When Li$_{5}$SbSe$_{4}$ (#71) is calculated with DFT (r2SCAN), the mean Bader charge on lithium atoms is 0.89 e, the mean Bader charge on antimony atoms is 1.04 e and the mean Bader charge on selenium atoms is -1.37 e.

We ran PET-OMat-S (machine-learned potential) on YbPt$_{3}$B$_{2}$ (#191) and found that its heat of formation is -0.57 eV per atom.

We ran DFT (r2SCAN) on TaNb$_{2}$Al$_{2}$ (#127) and found that its interband imaginary permittivity ε″ at 0.5 eV is 58, its interband imaginary permittivity ε″ at 0.75 eV is 35, its interband imaginary permittivity ε″ at 1 eV is 28, its interband imaginary permittivity ε″ at 1.25 eV is 24, its interband imaginary permittivity ε″ at 1.5 eV is 22 and its interband imaginary permittivity ε″ at 2 eV is 18.

When CuP$_{10}$ (#2) is calculated with r²SCAN+rVV10 shifted to the HSE06 gap, the n$_{∞}$ is 3.14, the optical dielectric constant is 9.86, the n at 589 nm is 3.66, the optical anisotropy Δn in the long-wavelength limit is 0.387, the optical anisotropy Δn (589 nm) is 0.706 and the lowest photon energy with direct absorption coefficient α$_{dir}$ ≥ 1 μm⁻¹ is 2.01 eV.

When SbAs$_{3}$Se$_{6}$ (#11) is calculated with perturbation theory (r²SCAN), the clamped-ion permittivity ε$_{∞}$ used for AMSET transport calculations is 15.6.

We ran r²SCAN+rVV10 with HSE06 band edges on NbSe$_{2}$(0001)/InP(110) (remark: this method failed a lab check: a barrier's change between two metals on one substrate) and found that its n-type Schottky barrier is 0.74 eV and its p-type Schottky barrier is 0.64 eV.

We ran DFT (LDA) on Ag$_{2}$HfP$_{2}$ (#164) and found that its C$_{33}$ is 163.5 GPa, its C$_{44}$ is 76.76 GPa, its Hill-averaged Poisson ratio is 0.317, its longitudinal sound velocity v$_{l}$ (polycrystalline) is 4.807 km/s, its transverse acoustic velocity v$_{T}$ in polycrystalline form is 2.487 km/s and its Debye temperature derived from elastic moduli is 320.3 K.

When electrons in YBiV2O8 (I-4m2) is calculated with HSE06 + spin-orbit coupling, the thermopower S with 1e+18 carriers/cm³ at room temperature is -666 μV/K, the thermopower S with 1e+19 carriers/cm³ at room temperature is -468 μV/K, the thermopower S with 1e+20 carriers/cm³ at room temperature is -271 μV/K and the thermopower S with 1e+21 carriers/cm³ at room temperature is -93 μV/K.

When PbCN$_{2}$ (#194) (constrained to the SnCN$_{2}$ lattice) is calculated with hybrid DFT (HSE06), the calculated minimum direct energy gap is 2.906 eV.

We ran DFT (r2SCAN) on iridium-193 Mössbauer spectra of Sc$_{2}$IrSi$_{2}$ (#127) and found that its Ir Mössbauer isomer shift with respect to iridium metal is 0.20 mm/s.

We ran HISS on the (100) surface of IrZn$_{8}$ (#139) (4.1 Å thick layer) (remark: doubtful: it includes the strain energy of another functional's geometry) and found that its γ$_{surf}$ is 1.00 J/m2.

When Cs$_{3}$KCr$_{2}$Br$_{9}$ (#164) is calculated with r²SCAN+U+rVV10 shifted to the HSE06 gap, the calculated offset of the absorption onset above the band gap is 0.02 eV, the lowest photon energy with direct absorption coefficient α$_{dir}$ ≥ 10 μm⁻¹ is 0.61 eV, the α$_{direct}$ at λ = 589 nm is 2.7 per μm and the maximum theoretical PV efficiency for a 0.5-micrometer-thick absorber (direct absorption only) is 11.8 %.

We ran r²SCAN+rVV10 on C12H16K2N12O16Zn (C2/m) and found that its elastic constant C$_{11}$ is 99.8 GPa, its elastic constant C$_{12}$ is 38.8 GPa, its elastic constant C$_{13}$ is 8.9 GPa, its elastic constant C$_{22}$ is 97.0 GPa, its elastic constant C$_{23}$ is 14.6 GPa and its elastic constant C$_{33}$ is 33.1 GPa.

We ran DFT (r2SCAN) on Li$_{2}$Ba$_{2}$PuO$_{6}$ (#166) and found that its electron density-of-states effective mass is 23 m0, its effective density of states in the conduction band at room temperature is 2.8e+21 cm⁻³, its energy difference from the first conduction band to the next with the same spin is 0.00 eV, its m$_{h}$ is 4.0 m0, its hole DOS effective mass is 4.3 m0 and its effective DOS N$_{v}$ (T = 300 K) is 2.3e+20 cm⁻³.

We ran HSE06 + spin-orbit coupling on positive charge carriers (holes) in BaLaAgO$_{3}$ (#11) and found that its max. power factor/τ (T = 300 K) is 23 ×10¹⁰ W/(m K² s), its max. power factor/τ (T = 600 K) is 28 ×10¹⁰ W/(m K² s) and its max. power factor/τ (T = 900 K) is 32 ×10¹⁰ W/(m K² s).

When the ($\mathrm{Mg_{Al}}$–$\mathrm{Cu_{i}}$) defect complex in α-Al$_{2}$O$_{3}$ is calculated with hybrid DFT (HSE06) (remark: Mg_Al–Cu_i can rearrange into a lower defect), the metastable (-/0) acceptor level above the valence band is 8.01 eV and the metastable (-/0) acceptor level below the conduction band is 0.10 eV.

We ran PET-MAD-S 1.6 (machine-learned potential) on VNb$_{2}$CN$_{2}$ (#139) and found that its lowest zone-center optical phonon frequency (negative if imaginary) is 105.7 cm^-1.

When NaMgBO3 (C2/c) is calculated with DFT (r2SCAN), the shortest B–O bond length is 1.38 Å, the shortest Mg–O bond length is 2.07 Å and the shortest Na–O bond length is 2.50 Å.

When RaNbF$_{6}$ (#12) is calculated with DFT (r2SCAN), the energy above hull (E$_{hull}$) is 0.0 meV atom⁻¹, the cohesive energy E$_{c}$ is 5.29 eV per atom, the crystallographic density D$_{x}$ is 5.61 g/cm3 and the formation enthalpy with spin-orbit coupling is -3.643 eV per atom.

When interstitial Na in amorphous HfAl2O5 (mean over sites) is calculated with hybrid DFT (HSE06) (remark: this method missed its lab check; a learned potential made the glass; only 3 of 6 sites gave a value), the ε$_{vert}$(0→+1) − E$_{VBM}$ is 3.43 eV and the vertical defect level below E$_{c}$, charge state 0 to +1 is 2.36 eV.

We ran DFT (r2SCAN) on Ca$_{3}$MoN$_{4}$ (#31) and found that its energy above hull (E$_{hull}$) is 0.0 meV atom⁻¹, its cohesive energy E$_{c}$ is 5.09 eV per atom and its crystallographic density D$_{x}$ is 3.46 g/cm3.

We ran hybrid DFT (HSE06) on diffusion of zinc-site tin via zinc vacancies in zincblende ZnTe (#216) (charge state 0) and found that its migration barrier for 3D percolation is 1.40 eV and its highest solute-jump saddle-point energy E$_{sp}$ is 1.37 eV.

When Mg2CdZnSe4 (P-4m2) is calculated with DD-RSH-CAM+SOC, the calculated bandgap is 3.12 eV.

When a $\mathrm{Se_{Br}}$ center in K$_{3}$B$_{6}$O$_{10}$Br (#160) (at the allowed chemical potentials that minimize its formation energy) is calculated with r²SCAN with HSE06 band edges, the formation energy with the Fermi level at midgap is 0.79 eV.

We ran r²SCAN+rVV10 on C$_{12}$H$_{11}$N$_{3}$O$_{5}$ (#4) and found that its B/G is 2.71, its longitudinal acoustic velocity is 3.78 km/s, its transverse wave speed c$_{T}$ is 1.88 km/s, its v$_{m}$ is 2.11 km/s, its Θ$_{D}$ is 299 K and its minimum lattice thermal conductivity κ$_{min}$ is 0.95 W/m-K.

When a $\mathrm{Mg_{Mn}}$ center in Mn$_{2}$Al (#139) (on 1 of 18 sublattice sites) is calculated with optB88-vdW (remark: doubtful: the average over energy may be far from the value at the Fermi level itself, and can even change the other way), the electronic DOS in a window of about ±0.4 eV centered on the Fermi energy is 0.884 states/eV per atom.

We ran DFT (r2SCAN) on ScIr$_{2}$Si$_{4}$ (#62) and found that its interband imaginary permittivity ε″ at 0.5 eV is 40, its interband imaginary permittivity ε″ at 0.75 eV is 25, its interband imaginary permittivity ε″ at 1 eV is 22, its interband imaginary permittivity ε″ at 1.25 eV is 17, its interband imaginary permittivity ε″ at 1.5 eV is 15 and its interband imaginary permittivity ε″ at 2 eV is 13.

When positive charge carriers (holes) in Sr$_{2}$Ca$_{3}$P$_{4}$ (#14) is calculated with HSE06 + spin-orbit coupling, the max. power factor/τ (T = 300 K) is 16 ×10¹⁰ W/(m K² s), the max. power factor/τ (T = 600 K) is 33 ×10¹⁰ W/(m K² s) and the max. power factor/τ (T = 900 K) is 39 ×10¹⁰ W/(m K² s).

When CaMgAuZn (#216) is calculated with DFT (r2SCAN), the Au 5d orbital occupancy per atom is 9.8, the occupied Au 5d band center relative to the Fermi level is -4.70 eV, the Zn 3d orbital occupancy per atom is 10 and the occupied Zn 3d band center relative to the Fermi level is -7.47 eV.

When Sr$_{3}$Rh$_{8}$B$_{6}$ (#69) is calculated with r²SCAN + spin-orbit coupling (remark: The undoped crystal's own electrons and holes change the coefficient by 10 μV/K or more up to 10²¹ per cm³ at 300 K, up to 10²¹ at 600 K and up to 10²¹ at 900 K, and the second set's often at heavier doping and lower temperature too. Those values, of which some even have their sign reversed, hang on the overlap, and on giving electrons and holes the same relaxation time. r2SCAN can close a real gap. HSE06 gives these bands no gap), the undoped a-axis Seebeck coefficient at room temperature is -1 μV/K, the undoped a-axis Seebeck coefficient at 600 K is -2 μV/K, the undoped a-axis Seebeck coefficient at 900 K is -2 μV/K, the intrinsic b-axis thermopower at room temperature is 3 μV/K, the intrinsic b-axis thermopower at 600 K is -1 μV/K and the intrinsic b-axis thermopower at 900 K is -5 μV/K.

We ran AK13 on BaSrScSbO$_{6}$ (#146) (constrained to the BaSrScBiO$_{6}$ lattice) and found that its conduction-band effective mass is 0.58 m0.

We ran DFT (r2SCAN) on Ni$_{2}$PdGe$_{4}$ (#166) and found that its spectral width of the hyperbolic regime is 0.00 eV and its ⟨ε$_{2}$^inter⟩ (800–2500 nm) is 30.